Computed values

Compound, Symmetry, System, Method, Remark, Result
Ca3PuTe4, #123, -, r²SCAN+rVV10, -, maximum spin moment within an atomic sphere 5.40 μ_B
Ge2AsTe4, #12, -, r²SCAN+rVV10, -, ρλ along the worst axis 34.7 ×10⁻¹⁶ Ω m²
ZrPtAl2, #63, -, r2SCAN meta-GGA, -, ωp 4.04 eV; √⟨v_F²⟩ 5.65 ×10⁵ m/s; λ × ρ0 18.4 ×10⁻¹⁶ Ω m²; minimum plasma frequency 3.79 eV; maximum plasma frequency 4.31 eV; electrical resistivity times electron mean free path (ρ·λ) for transport along the best axis 16.3 ×10⁻¹⁶ Ω m²
CaLa2InN, #123, -, r²SCAN+rVV10, -, ρλ along the worst axis 58.9 ×10⁻¹⁶ Ω m²
K4I2O9, #194, -, r2SCAN meta-GGA, has imaginary modes, "most negative vibrational frequency of the lattice -57 cm⁻¹; max. phonon frequency 839 cm⁻¹; ωLO,max at Γ 836 cm⁻¹"
alumotantite (AlTaO4), -, -, r2SCAN meta-GGA, -, ∂Pa/∂T at constant strain at 300 K 3.5 MPa/K; compressive thermal stress along b per unit temperature rise in a fixed cell at 300 K 3.4 MPa/K; thermal pressure coefficient along the c axis at 300 K 3.5 MPa/K
AgIn4GaSe8, P-42m, -, r²SCAN+rVV10, -, hole eff. mass (ab plane) 0.88 m_0; hole effective mass along the c axis 37 m_0
Cs4CaNp3O12, Im-3m, -, r2SCAN meta-GGA, -, modulus of the Np atomic spin moment with SO coupling 0.90 μ_B
InSbO4, #14, -, HSE06 hybrid DFT, -, theoretical electronic band gap 2.74 eV
Cu2ZnSiSe2S2, #5, -, r2SCAN meta-GGA, -, conduction-band Fröhlich electron–phonon coupling constant 0.288; electron polaron binding energy 9.8 meV; electron polaron effective mass 0.20 m_0; hole Fröhlich parameter αh 0.599; binding energy of the hole polaron 20 meV; effective mass of the hole polaron 0.91 m_0
GeSb2Te4, #55, valence-band holes, r²SCAN+SOC, "The undoped crystal's own electrons and holes change the coefficient by 10 μV/K or more up to 10¹⁸ per cm³ at 300 K, up to 10²⁰ at 600 K and up to 10²⁰ at 900 K, and the second set's often at heavier doping and lower temperature too. Those values, of which some even have their sign reversed, hang on the gap, and on giving electrons and holes the same relaxation time. r2SCAN usually makes a gap too narrow. HSE06 gives these bands a gap of 0.38 eV", "Seebeck coefficient (1e+18 cm⁻³ doping, 300 K) 252 μV/K; Seebeck coefficient (1e+19 cm⁻³ doping, 300 K) 345 μV/K; Seebeck coefficient (1e+20 cm⁻³ doping, 300 K) 161 μV/K; Seebeck coefficient (1e+21 cm⁻³ doping, 300 K) 40 μV/K"
Sr2Ir3O8, #12, "neutral strontium vacancy, under strontium-rich conditions", r2SCAN meta-GGA, -, formation energy without structural relaxation 7.36 eV; change in total magnetization 0.0 μ_B
Ca3SiO5, #186, -, r2SCAN meta-GGA, signs depend on the cell's orientation, piezoelectric coefficient d15 3.6 pC/N; piezoelectric coefficient d31 4.2 pC/N; piezoelectric coefficient d33 -10.4 pC/N
Sc2MoO5, P1, -, r2SCAN meta-GGA, -, theoretical min. direct gap 0.19 eV
Ta3MoN2, P3m1, -3% biaxial strain in the (0001) plane, DFT (PBEsol), -, cell volume per atom 12.6 Å^3/atom
Zr3ScAu4, #107, -, HSE06 hybrid DFT, -, "speed of sound (shear waves, polycrystal) 2.235 km s⁻¹; elastic-constant Debye temperature TD 274.6 K"